Simulation summary

r²SCAN+rVV10 predicts that orthorhombic RaSmCdPSe₂ (Pnma) has a volume of the unit cell of 677.0 Å³ and a number of atoms in the cell of 24. GGA-PBEsol predicts that monoclinic PtAuO₂ (P2/m) has a volume of the unit cell (8 atoms) of 111.8 Å³. rVV10 gives Pb3Si4C3Ge4 (R3m) a volume of the unit cell (hexagonal axes) of 842.2 Å³, a number of atoms in the cell of 42 and a volume per atom of 20.05 Å³. GGA-PBEsol predicts that Mg2CrWO8 (Amm2) has a volume of the unit cell of 304.0 Å³, a number of atoms in the cell of 24 and a volume per atom of 12.67 Å³. GGA-PBEsol gives cubic In₄AsN₃ (Pm3̄m) a volume of the unit cell of 122.4 Å³, a number of formula units Z of 1 and a volume per atom of 15.30 Å³. SevenNet-l3i5 (machine-learned potential) gives tetragonal BaTiO3 (P4mm) a volume of the unit cell of 67.28 Å³ and a number of atoms in the cell of 5. GGA-PBEsol gives NaTl-type LiZn (Fd3̄m) a volume of the unit cell (Z = 8) of 220.3 Å³. r²SCAN predicts that monoclinic Na₂AgNpS₄ (P2/m) has a volume of the unit cell of 173.4 Å³, a number of formula units Z of 1 and a volume per atom of 21.67 Å³.